Simulation summary

LuNbO4 (space group P4/mmm) by r²SCAN → mass per unit volume 8.47 g/cm^3, energy above the convex hull of competing phases 250 meV atom⁻¹, cohesive energy Ec 6.86 eV/atom
Ni3In2Ag (space group P6/mmm) by r²SCAN → mass per unit volume 8.523 g/cm^3, average nearest-neighbour interatomic distance 2.600 Å, unit-cell edge length a 5.174 Å, c-axis lattice parameter 4.315 Å, Ag-site bond length averaged over the 6 nearest neighbours 2.587 Å
intermetallic AlAu₂Cu₉ (space group P3̄m1, trigonal) by r²SCAN → mass per unit volume 10.76 g/cm^3, average nearest-neighbour interatomic distance 2.582 Å, unit-cell edge length a 5.248 Å, c-axis lattice parameter 6.424 Å, average distance d_avg from Au to the 12 nearest atoms 2.639 Å, average distance d_avg from Al to the 12 nearest atoms 2.595 Å
Fe₁₂Na₁₂Te₇SeO₄₈ (space group R3̄, rhombohedral) by r2SCAN+rVV10 → mass per unit volume 4.64 g/cm^3, energy above the convex hull of competing phases 24 meV atom⁻¹, cohesive energy Ec 4.46 eV/atom